DFT results

- Sc3MnGa3 (space group C2/m, No. 12): r2SCAN intraband plasma frequency 2.26 eV, √⟨v_F²⟩ 2.86 ×10⁵ m/s, λ × ρ_0 30.4 ×10⁻¹⁶ Ω m², minimum plasma energy ħω_p 1.44 eV, largest principal plasma frequency 2.95 eV, electrical resistivity times electron mean free path (ρ·λ) for transport along the best axis 19.1 ×10⁻¹⁶ Ω m²
- Ag3BS4 (space group Pmn21, No. 31): r2SCAN intraband plasma frequency 2.72 eV, √⟨v_F²⟩ 2.78 ×10⁵ m/s, λ × ρ_0 19.4 ×10⁻¹⁶ Ω m², minimum plasma energy ħω_p 1.77 eV, largest principal plasma frequency 3.95 eV, electrical resistivity times electron mean free path (ρ·λ) for transport along the best axis 9.59 ×10⁻¹⁶ Ω m²
- Y4Mg3Au (space group P4/mmm): r2SCAN intraband plasma frequency 3.29 eV, √⟨v_F²⟩ 4.03 ×10⁵ m/s, λ × ρ_0 19.6 ×10⁻¹⁶ Ω m², minimum plasma energy ħω_p 3.16 eV, largest principal plasma frequency 3.35 eV, electrical resistivity times electron mean free path (ρ·λ) for transport along the best axis 19.0 ×10⁻¹⁶ Ω m²
- Y2Ir2ZnAl (space group Ibam, No. 72): r2SCAN intraband plasma frequency 3.83 eV, √⟨v_F²⟩ 4.44 ×10⁵ m/s, λ × ρ_0 16.1 ×10⁻¹⁶ Ω m², minimum plasma energy ħω_p 2.70 eV, largest principal plasma frequency 4.42 eV, electrical resistivity times electron mean free path (ρ·λ) for transport along the best axis 12.4 ×10⁻¹⁶ Ω m²
- RhGa3 (space group P42/mnm, No. 136): r2SCAN intraband plasma frequency 1.82 eV, √⟨v_F²⟩ 3.77 ×10⁵ m/s, λ × ρ_0 59.1 ×10⁻¹⁶ Ω m², minimum plasma energy ħω_p 1.55 eV, largest principal plasma frequency 2.27 eV, electrical resistivity times electron mean free path (ρ·λ) for transport along the best axis 39.1 ×10⁻¹⁶ Ω m²
- Y4Ir2Ag (space group R-3m, No. 166): r2SCAN intraband plasma frequency 4.23 eV, √⟨v_F²⟩ 5.05 ×10⁵ m/s, λ × ρ_0 14.4 ×10⁻¹⁶ Ω m², minimum plasma energy ħω_p 4.07 eV, largest principal plasma frequency 4.31 eV, electrical resistivity times electron mean free path (ρ·λ) for transport along the best axis 14.0 ×10⁻¹⁶ Ω m²
- palladium(II) selenide (space group P63/mmc, No. 194): r2SCAN intraband plasma frequency 4.85 eV, √⟨v_F²⟩ 5.72 ×10⁵ m/s, λ × ρ_0 13.5 ×10⁻¹⁶ Ω m², minimum plasma energy ħω_p 4.18 eV, largest principal plasma frequency 5.95 eV, electrical resistivity times electron mean free path (ρ·λ) for transport along the best axis 8.88 ×10⁻¹⁶ Ω m²
- Sr2PdAgP2 (space group P-6m2): r2SCAN intraband plasma frequency 3.69 eV, √⟨v_F²⟩ 7.73 ×10⁵ m/s, λ × ρ_0 28.3 ×10⁻¹⁶ Ω m², minimum plasma energy ħω_p 0.14 eV, largest principal plasma frequency 4.52 eV, electrical resistivity times electron mean free path (ρ·λ) for transport along the best axis 18.9 ×10⁻¹⁶ Ω m²
- YSc2Hf (space group C2/m): r2SCAN intraband plasma frequency 1.93 eV, √⟨v_F²⟩ 1.99 ×10⁵ m/s, λ × ρ_0 28.3 ×10⁻¹⁶ Ω m², minimum plasma energy ħω_p 1.52 eV, largest principal plasma frequency 2.47 eV, electrical resistivity times electron mean free path (ρ·λ) for transport along the best axis 18.1 ×10⁻¹⁶ Ω m²
- SrMg2Ge (space group P4/nmm, No. 129): r2SCAN intraband plasma frequency 3.01 eV, √⟨v_F²⟩ 7.97 ×10⁵ m/s, λ × ρ_0 43.8 ×10⁻¹⁶ Ω m², minimum plasma energy ħω_p 0.86 eV, largest principal plasma frequency 3.63 eV, electrical resistivity times electron mean free path (ρ·λ) for transport along the best axis 30.0 ×10⁻¹⁶ Ω m²
- Mg3In3Sn2 (space group Pmmm): r2SCAN intraband plasma frequency 7.81 eV, √⟨v_F²⟩ 11.9 ×10⁵ m/s, λ × ρ_0 10.0 ×10⁻¹⁶ Ω m², minimum plasma energy ħω_p 7.29 eV, largest principal plasma frequency 8.22 eV, electrical resistivity times electron mean free path (ρ·λ) for transport along the best axis 9.24 ×10⁻¹⁶ Ω m²
- Sr3InAlSn2 (space group Imm2, No. 44): r2SCAN intraband plasma frequency 2.35 eV, √⟨v_F²⟩ 5.02 ×10⁵ m/s, λ × ρ_0 46.4 ×10⁻¹⁶ Ω m², minimum plasma energy ħω_p 1.01 eV, largest principal plasma frequency 2.87 eV, electrical resistivity times electron mean free path (ρ·λ) for transport along the best axis 28.3 ×10⁻¹⁶ Ω m²
- YPd2Si2 (space group I4/mmm, No. 139): r2SCAN intraband plasma frequency 5.59 eV, √⟨v_F²⟩ 6.99 ×10⁵ m/s, λ × ρ_0 11.2 ×10⁻¹⁶ Ω m², minimum plasma energy ħω_p 4.77 eV, largest principal plasma frequency 6.96 eV, electrical resistivity times electron mean free path (ρ·λ) for transport along the best axis 7.61 ×10⁻¹⁶ Ω m²
- ScMgPt2Ga4 (space group Amm2): r2SCAN intraband plasma frequency 4.85 eV, √⟨v_F²⟩ 6.82 ×10⁵ m/s, λ × ρ_0 15.1 ×10⁻¹⁶ Ω m², minimum plasma energy ħω_p 4.39 eV, largest principal plasma frequency 5.61 eV, electrical resistivity times electron mean free path (ρ·λ) for transport along the best axis 11.3 ×10⁻¹⁶ Ω m²
- Hf3V2Ga6 (space group Pmmn, No. 59): r2SCAN intraband plasma frequency 2.51 eV, √⟨v_F²⟩ 3.19 ×10⁵ m/s, λ × ρ_0 26.6 ×10⁻¹⁶ Ω m², minimum plasma energy ħω_p 1.68 eV, largest principal plasma frequency 3.33 eV, electrical resistivity times electron mean free path (ρ·λ) for transport along the best axis 16.5 ×10⁻¹⁶ Ω m²
- L21 Fe2MnSi: r2SCAN intraband plasma frequency 3.09 eV, √⟨v_F²⟩ 2.53 ×10⁵ m/s, λ × ρ_0 14.3 ×10⁻¹⁶ Ω m²
- LaYNiCu (space group F-43m): r2SCAN intraband plasma frequency 4.55 eV, √⟨v_F²⟩ 4.66 ×10⁵ m/s, λ × ρ_0 11.8 ×10⁻¹⁶ Ω m²
- Pd7SnP2 (space group I4/mmm, No. 139): r2SCAN intraband plasma frequency 4.27 eV, √⟨v_F²⟩ 4.61 ×10⁵ m/s, λ × ρ_0 14.3 ×10⁻¹⁶ Ω m², minimum plasma energy ħω_p 3.31 eV, largest principal plasma frequency 4.68 eV, electrical resistivity times electron mean free path (ρ·λ) for transport along the best axis 11.4 ×10⁻¹⁶ Ω m²
- MnIrSi (space group P-62m, No. 189): r2SCAN intraband plasma frequency 3.62 eV, √⟨v_F²⟩ 5.33 ×10⁵ m/s, λ × ρ_0 21.1 ×10⁻¹⁶ Ω m², minimum plasma energy ħω_p 2.55 eV, largest principal plasma frequency 5.12 eV, electrical resistivity times electron mean free path (ρ·λ) for transport along the best axis 10.9 ×10⁻¹⁶ Ω m²
- Y3Rh4Zn (space group P4/mmm, No. 123): r2SCAN intraband plasma frequency 4.51 eV, √⟨v_F²⟩ 6.60 ×10⁵ m/s, λ × ρ_0 16.7 ×10⁻¹⁶ Ω m², minimum plasma energy ħω_p 4.43 eV, largest principal plasma frequency 4.68 eV, electrical resistivity times electron mean free path (ρ·λ) for transport along the best axis 16.0 ×10⁻¹⁶ Ω m²
- MoFePt6 (space group P4/mmm, No. 123): r2SCAN intraband plasma frequency 2.87 eV, √⟨v_F²⟩ 2.43 ×10⁵ m/s, λ × ρ_0 16.5 ×10⁻¹⁶ Ω m², minimum plasma energy ħω_p 2.55 eV, largest principal plasma frequency 3.02 eV, electrical resistivity times electron mean free path (ρ·λ) for transport along the best axis 14.9 ×10⁻¹⁶ Ω m²
- Ba3InGe (space group Fmmm, No. 69): r2SCAN intraband plasma frequency 2.17 eV, √⟨v_F²⟩ 3.59 ×10⁵ m/s, λ × ρ_0 41.3 ×10⁻¹⁶ Ω m², minimum plasma energy ħω_p 1.63 eV, largest principal plasma frequency 2.96 eV, electrical resistivity times electron mean free path (ρ·λ) for transport along the best axis 25.8 ×10⁻¹⁶ Ω m²
- V6AuAl (space group Pm-3, No. 200): r2SCAN intraband plasma frequency 2.10 eV, √⟨v_F²⟩ 1.39 ×10⁵ m/s, λ × ρ_0 17.0 ×10⁻¹⁶ Ω m²
- Sr6Co2RuO12 (space group C2/m, No. 12): r²SCAN+U intraband plasma frequency 1.04 eV, √⟨v_F²⟩ 1.65 ×10⁵ m/s, minimum plasma energy ħω_p 0.23 eV, largest principal plasma frequency 1.34 eV